PdRhO4 in No. 10, double counting: following, kelvin: 600 by PBEsol+DMFT at 600 K → magnetic ions' share of the states at the poorer edge of the gap by DMFT, taken as 0 if there is no gap or a wide band sets it 0.0 %
CoPd2Te2 in R-3m, double counting: fixed, kelvin: 600 by PBEsol+DMFT at 600 K with a fixed double counting → magnetic ions' share of the states at the poorer edge of the gap by DMFT, taken as 0 if there is no gap or a wide band sets it 0.0 %
La3Ni7B2 in R-3m by PBEsol+DMFT at 600 K with a fixed double counting → magnetic ions' share of the states at the poorer edge of the gap by DMFT, taken as 0 if there is no gap or a wide band sets it 0.0 %
lutetium chromite in No. 161, double counting: following, kelvin: 600 by PBEsol+DMFT at 600 K → magnetic ions' share of the states at the poorer edge of the gap by DMFT, taken as 0 if there is no gap or a wide band sets it 79 %, mean lasting moment of the Cr atoms by DMFT 2.9 μB
SrMn2O4 in No. 40, double counting: following, kelvin: 600 by PBEsol+DMFT at 600 K → magnetic ions' share of the states at the poorer edge of the gap by DMFT, taken as 0 if there is no gap or a wide band sets it 64 %
vanadium(IV) telluride in No. 160, double counting: fixed, kelvin: 600 by PBEsol+DMFT at 600 K with a fixed double counting → magnetic ions' share of the states at the poorer edge of the gap by DMFT, taken as 0 if there is no gap or a wide band sets it 0.0 %
Fe3Si in Pm-3m, double counting: fixed, kelvin: 1200 by PBEsol+DMFT at 1200 K with a fixed double counting → magnetic ions' share of the states at the poorer edge of the gap by DMFT, taken as 0 if there is no gap or a wide band sets it 0.0 %
O'3-sodium nickelate in No. 12, u: 12.0, double counting: following, kelvin: 600 by PBEsol+DMFT at 600 K with U = 12 eV → magnetic ions' share of the states at the poorer edge of the gap by DMFT, taken as 0 if there is no gap or a wide band sets it 0.0 %
LiNi2O4 in Fd-3m, double counting: fixed, kelvin: 600 by PBEsol+DMFT at 600 K with a fixed double counting → magnetic ions' share of the states at the poorer edge of the gap by DMFT, taken as 0 if there is no gap or a wide band sets it 0.0 %
CaMnO2 in No. 131, double counting: following, kelvin: 600 by PBEsol+DMFT at 600 K → magnetic ions' share of the states at the poorer edge of the gap by DMFT, taken as 0 if there is no gap or a wide band sets it 0.0 %, mean lasting moment of the Mn atoms by DMFT 4.9 μB
Fe2NiB in No. 62 by PBEsol+DMFT at 600 K with a fixed double counting → magnetic ions' share of the states at the poorer edge of the gap by DMFT, taken as 0 if there is no gap or a wide band sets it 0.0 %, mean lasting moment of the Fe atoms by DMFT 1.2 μB
Co3Ni2Rh in C2/m, double counting: fixed, kelvin: 600 by PBEsol+DMFT at 600 K with a fixed double counting → magnetic ions' share of the states at the poorer edge of the gap by DMFT, taken as 0 if there is no gap or a wide band sets it 0.0 %
KVCl3 in No. 194, u: 4.8, double counting: following, kelvin: 600 by PBEsol+DMFT at 600 K with U = 4.8 eV → magnetic ions' share of the states at the poorer edge of the gap by DMFT, taken as 0 if there is no gap or a wide band sets it 87 %
CrCO3 in C2/m, double counting: following, kelvin: 600 by PBEsol+DMFT at 600 K → magnetic ions' share of the states at the poorer edge of the gap by DMFT, taken as 0 if there is no gap or a wide band sets it 69 %, mean lasting moment of the Cr atoms by DMFT 3.9 μB
Co2NiZn in Pmma, double counting: fixed, kelvin: 600 by PBEsol+DMFT at 600 K with a fixed double counting → magnetic ions' share of the states at the poorer edge of the gap by DMFT, taken as 0 if there is no gap or a wide band sets it 0.0 %
BeMnO2 in No. 122, double counting: following, kelvin: 600 by PBEsol+DMFT at 600 K → magnetic ions' share of the states at the poorer edge of the gap by DMFT, taken as 0 if there is no gap or a wide band sets it 0.0 %
Fe2PtGa in F-43m, double counting: fixed, kelvin: 600 by PBEsol+DMFT at 600 K with a fixed double counting → magnetic ions' share of the states at the poorer edge of the gap by DMFT, taken as 0 if there is no gap or a wide band sets it 0.0 %, mean lasting moment of the Fe atoms by DMFT 2.3 μB
CoO in P63/mmc, double counting: following, kelvin: 600 by PBEsol+DMFT at 600 K → magnetic ions' share of the states at the poorer edge of the gap by DMFT, taken as 0 if there is no gap or a wide band sets it 0.0 %, mean lasting moment of the Co atoms by DMFT 2.9 μB
Ti2Fe2Ru2SnSb in No. 166, double counting: fixed, kelvin: 600 by PBEsol+DMFT at 600 K with a fixed double counting → magnetic ions' share of the states at the poorer edge of the gap by DMFT, taken as 0 if there is no gap or a wide band sets it 0.0 %
Fe7Pt in No. 229, double counting: fixed, kelvin: 1200 by PBEsol+DMFT at 1200 K with a fixed double counting → magnetic ions' share of the states at the poorer edge of the gap by DMFT, taken as 0 if there is no gap or a wide band sets it 0.0 %
rhombohedral nickel(II) selenide by PBEsol+DMFT at 600 K with a fixed double counting → magnetic ions' share of the states at the poorer edge of the gap by DMFT, taken as 0 if there is no gap or a wide band sets it 0.0 %
Li2CoCl4 in Cmmm by PBEsol+DMFT at 600 K → magnetic ions' share of the states at the poorer edge of the gap by DMFT, taken as 0 if there is no gap or a wide band sets it 53 %, mean lasting moment of the Co atoms by DMFT 2.9 μB
CoFe2O4 in Imma, double counting: following, kelvin: 600 by PBEsol+DMFT at 600 K → magnetic ions' share of the states at the poorer edge of the gap by DMFT, taken as 0 if there is no gap or a wide band sets it 31 %
NaRh2H7 in No. 65, double counting: fixed, kelvin: 600 by PBEsol+DMFT at 600 K with a fixed double counting → magnetic ions' share of the states at the poorer edge of the gap by DMFT, taken as 0 if there is no gap or a wide band sets it 0.0 %
molybdenum(III) fluoride in No. 167, double counting: following, kelvin: 600 by PBEsol+DMFT at 600 K → magnetic ions' share of the states at the poorer edge of the gap by DMFT, taken as 0 if there is no gap or a wide band sets it 90 %
vanadium tribromide in No. 12, u: 5.4, double counting: following, kelvin: 600 by PBEsol+DMFT at 600 K with U = 5.4 eV → magnetic ions' share of the states at the poorer edge of the gap by DMFT, taken as 0 if there is no gap or a wide band sets it 81 %
Ba3MnN3 in No. 176, double counting: fixed, kelvin: 600 by PBEsol+DMFT at 600 K with a fixed double counting → magnetic ions' share of the states at the poorer edge of the gap by DMFT, taken as 0 if there is no gap or a wide band sets it 0.0 %
potassium manganate(VI) in No. 62, j: 0.1, double counting: following, kelvin: 600 by PBEsol+DMFT at 600 K with J = 0.1 eV → magnetic ions' share of the states at the poorer edge of the gap by DMFT, taken as 0 if there is no gap or a wide band sets it 0.0 %
La2Ni17 in No. 166, double counting: fixed, kelvin: 600 by PBEsol+DMFT at 600 K with a fixed double counting → magnetic ions' share of the states at the poorer edge of the gap by DMFT, taken as 0 if there is no gap or a wide band sets it 0.0 %
Mn10Al11Si9 in No. 75, double counting: fixed, kelvin: 600 by PBEsol+DMFT at 600 K with a fixed double counting → magnetic ions' share of the states at the poorer edge of the gap by DMFT, taken as 0 if there is no gap or a wide band sets it 0.0 %, mean lasting moment of the Mn atoms by DMFT 0.2 μB
CuTiSnS4 in No. 74, double counting: fixed, kelvin: 600 by PBEsol+DMFT at 600 K with a fixed double counting → magnetic ions' share of the states at the poorer edge of the gap by DMFT, taken as 0 if there is no gap or a wide band sets it 0.0 %
Co3ZnN in No. 221, j: 0.44, double counting: fixed, kelvin: 600 by PBEsol+DMFT at 600 K with J = 0.44 eV and a fixed double counting → magnetic ions' share of the states at the poorer edge of the gap by DMFT, taken as 0 if there is no gap or a wide band sets it 0.0 %